Zr6AsS2 [Pnnm] / DFT (r2SCAN) / average Bader volume of Zr 17.9 Å³ / average Bader volume of As 23.6 Å³ / average Bader volume of S 21.0 Å³